First-principles data

## KU2O6 [Fm-3m]
r2SCAN results
energy of a vacancy of O in a face: 3.07 eV